Calculated properties

* Ta3W3Mo2 (space group Immm): MACE-MPA-0 (machine-learned potential) unit-cell volume 267.1 Å³, number of formula units Z 2
* Ni5O8 (space group P2/m): r2SCAN+U unit-cell volume (Z = 2) 265.5 Å³
* CeLaTe6 (space group Amm2): PBE+D3(BJ) unit-cell volume (Z = 2) 487.9 Å³
* SnRuSe4 (space group Cmmm): MACE-MPA-0 (machine-learned potential) unit-cell volume (12 atoms) 307.3 Å³
* Ge2SnTe4 (space group C2/m): r²SCAN unit-cell volume 426.2 Å³, number of atoms in the cell 14
* cadmium aluminum oxide (space group Pnma): PBEsol unit-cell volume (28 atoms) 263.7 Å³
* Rh2CoPb (space group I4/mmm): SevenNet-l3i5 (machine-learned potential) unit-cell volume (Z = 2) 125.6 Å³, volume per atom 15.70 Å³
* MoSbO5 (space group Cc): r2SCAN+rVV10 unit-cell volume 711.2 Å³, number of atoms in the cell 56
* BaZrSn2O7 (space group C2): r²SCAN unit-cell volume (22 atoms) 354.5 Å³, volume per atom 16.11 Å³
* monoclinic thallium gallium selenide: r2SCAN+D4 unit-cell volume 1881 Å³, number of formula units Z 16
* TiIr4 (space group I4/m): PET-OMat-S (machine-learned potential) unit-cell volume (10 atoms) 146.5 Å³
* NaBa3BiO6 (space group R-3c): MACE-MPA-0 (machine-learned potential) unit-cell volume (hexagonal axes, Z = 6) 1194 Å³